Calculated properties

According to DFT-HSE06, Ti₄CN₃ (Amm2, No. 38) has a unit-cell volume (Z = 2) of 157.8 Å³ and a volume per atom of 9.864 Å³.
According to DFT-PBEsol, D023 ZrAl₃ (I4/mmm, No. 139) has a unit-cell volume (16 atoms) of 272.8 Å³.
According to PET-OMat-S (machine-learned potential), MgGeO3 (R32) has a unit-cell volume (hexagonal axes, Z = 6) of 300.6 Å³.
According to DFT-PBE, SrBaHf₂O₆ (P4/mmm, No. 123) has a unit-cell volume of 145.0 Å³ and a number of atoms in the cell of 10.